Computed values

formula & space group & system & method & result \\
\hline
SSeSn & P21/c & - & r²SCAN+rVV10 & lattice thermal conductivity in its best direction at 300 K by the Boltzmann equation in r2SCAN 1.81 W/(m K) \\
O5SeZr & C2/c & - & r²SCAN shifted to the HSE06 gap & refractive index at 589 nm (perpendicular to the bc plane) 1.75; refractive index at 589 nm (along b) 1.77; refractive index at 589 nm (along c) 2.01 \\
Cu2HgSe2SiTe2 & C2 & holes & HSE06 + spin-orbit coupling & highest power factor over relaxation time (300 K) 7.7 ×10¹⁰ W/(m K² s); highest power factor over relaxation time (600 K) 28 ×10¹⁰ W/(m K² s); highest power factor over relaxation time (900 K) 50 ×10¹⁰ W/(m K² s) \\
O5Ru2 & C2/m & - & DFT-r2SCAN & field gradient Vzz (Ru) 7.96 ×10²¹ V/m²; field gradient's asymmetry (Ru) 0.90; quadrupole coupling size (Ru) 88.6 MHz; highest NQR line (Ru) 23.8 MHz \\
CaIn2P2 & R-3m & - & r²SCAN+rVV10 & bulk over shear modulus 1.58; longitudinal sound speed 5.05 km/s; transverse sound speed 2.96 km/s; mean sound speed 3.28 km/s; Debye temperature 336 K; minimum lattice thermal conductivity 0.72 W/(m K) \\
Cr4NbTa11 & Pm-3m & uniaxial [111] strain of -2% & DFT-r2SCAN & volume 16.3 Å³ per atom \\
Li2ZnSiTe4 & I-42m & - & DFT-r2SCAN & lattice thermal conductivity along a at 300 K by the Boltzmann equation in r2SCAN 6.95 W/(m K); lattice thermal conductivity along b at 300 K by the Boltzmann equation in r2SCAN 6.95 W/(m K); lattice thermal conductivity along c at 300 K by the Boltzmann equation in r2SCAN 3.26 W/(m K); free path beyond which half of the heat is carried at 300 K by the Boltzmann equation in r2SCAN 56.0 nm; mean lattice thermal conductivity with one isotope of each element at 300 K by the Boltzmann equation in r2SCAN 5.94 W/(m K); share of the heat-carrying phonons' scattering that is by four-phonon collisions at 300 K by the Boltzmann equation in r2SCAN 15.6 % \\
CrHfN3W & P3m1 & - & PET-OMat-S (machine-learned potential) & lowest optical phonon at the zone centre (negative if imaginary) 64.42 cm⁻¹ \\
CoGa2Pt & P4/mmm & - & DFT-r2SCAN & nearest neighbours (Co–Ga) 2.50 Å; nearest neighbours (Pt–Ga) 2.67 Å \\
HO6OsSr2 & P1 & - & DFT-r2SCAN & hole mass (at 12° from b) 6.4 m_e; hole mass (at 18° from c) 14 m_e \\
AuCCa2Ir & P4/mmm & - & DFT-r2SCAN & colour CIELAB (L*) 72; colour CIELAB (a*) -1; colour CIELAB (b*) 3; colour CIELAB (C*) 3 \\
GeIrSe & P21 & - & DFT-r2SCAN & electron density of states mass 2.3 m_e; effective density of conduction states at 300 K 9e+19 per cm³; distance to the next conduction band 0.05 eV; hole mass 0.65 m_e; hole density of states mass 2.1 m_e; effective density of valence states at 300 K 7.9e+19 per cm³ \\